Simulation summary

r2SCAN meta-GGA predicts that Pr2NiGaO6 [P-1, #2] has a unit cell volume (Z = 2) of 228.6 Å³ and a volume per atom of 11.43 Å³. r2SCAN meta-GGA predicts that Ag2Te3 [Immm, #71] has a cell volume V (Z = 2) of 288.3 Å³ and a volume per atom of 28.83 Å³. r2SCAN meta-GGA gives PrRhGe2 [Cmcm, #63] a unit-cell volume (16 atoms) of 324.2 Å³ and a volume per atom of 20.26 Å³. r2SCAN+rVV10 gives Ti3Sn2S5Se5 [P3m1, #156] a unit cell volume of 335.6 Å³ and a number of atoms in the cell of 15.